DFT results

DFT-r2SCAN gives CuMgPuSe₃ (P2₁/m) a local magnetic moment on Pu of 4.86 μ_B.
r2SCAN+U predicts that Rb₃Ag₂CrF₉ (P3̄m1) has a local magnetic moment on Ag of 0.30 μ_B and a local magnetic moment on Cr of 2.43 μ_B.
r2SCAN+rVV10 gives CrTa₂SeS₅ (Cm) a local magnetic moment on Cr of 2.17 μ_B and a local magnetic moment on Se of -0.06 μ_B.
DFT-r2SCAN gives TaV2Ru (F-43m) a local magnetic moment on Ru of 0.21 μ_B.
r2SCAN+rVV10 predicts that K2AgU3Se8 (Cm) has a local magnetic moment on Ag of -0.03 μ_B.
DFT-r2SCAN gives Co₃SnB (Pm3̄m) a local magnetic moment on Co of 1.01 μ_B and a local magnetic moment on B of -0.07 μ_B.
DFT-r2SCAN gives Ca₃MnN₄ (Pmn2₁) a local magnetic moment on Mn of 0.85 μ_B.
DFT-r2SCAN gives Sr₂MnPaS₆ (P2₁/c) a local magnetic moment on Mn of 3.68 μ_B and a local magnetic moment on Pa of 0.10 μ_B.
r2SCAN+rVV10 predicts that CuPuBr₆ (C2/m) has a local magnetic moment on Cu of -0.50 μ_B and a local magnetic moment on Pu of 4.08 μ_B.
DFT-r2SCAN predicts that Fe₅Rh₆Pt (Cmmm) has a local magnetic moment on Pt of 0.30 μ_B.
r2SCAN+U+rVV10 predicts that K₂VCl₆ (Pnnm) has a local magnetic moment on V of 0.97 μ_B.
DFT-r2SCAN predicts that CeAsP4 (P21/m) has a local magnetic moment on Ce of 0.98 μ_B.
DFT-r2SCAN predicts that Ba₃AgPdO₆ (R3̄c) has a local magnetic moment on Ag of 0.27 μ_B, a local magnetic moment on Pd of 0.08 μ_B and a local magnetic moment on O of 0.11 μ_B.
DFT-r2SCAN gives FePd₃Pt₂ (P2₁/m) a local magnetic moment on Fe of 3.48 μ_B.
r2SCAN+rVV10 predicts that KNaMnSe₃ (P1̄) has a local magnetic moment on Mn of 3.38 μ_B.
DFT-r2SCAN predicts that HfCoZn₁₁ (C2/m) has a local magnetic moment on Hf of 0.04 μ_B and a local magnetic moment on Co of 1.20 μ_B.
DFT-r2SCAN predicts that 6H-Ba₃FeIr₂O₉ has a local magnetic moment on Fe of 3.80 μ_B and a local magnetic moment on Ir of 0.73 μ_B.
r2SCAN+U gives Na₄UMo₄O₁₆ (I4₁/a) a local magnetic moment on U of 1.71 μ_B.
DFT-r2SCAN predicts that Na4MnIn3Se8 (R-3m) has a local magnetic moment on Mn of 4.08 μ_B.
r2SCAN+rVV10 predicts that Ca₄MgN (Cmcm) has a local magnetic moment on Mg of 0.14 μ_B.
DFT-r2SCAN predicts that Rb₄MgPu₃O₁₂ (Im3̄m) has a local magnetic moment on Pu of 2.02 μ_B.
r2SCAN+rVV10 gives Ba₂ZnSb (Amm2) a local magnetic moment on Zn of 0.09 μ_B.
DFT-r2SCAN gives GdIrCu (Imma) a local magnetic moment on Gd of 7.10 μ_B and a local magnetic moment on Ir of -0.15 μ_B.
r2SCAN+rVV10 predicts that CsYPuBr6 (P-31c) has a local magnetic moment on Y of 0.06 μ_B and a local magnetic moment on Pu of 5.47 μ_B.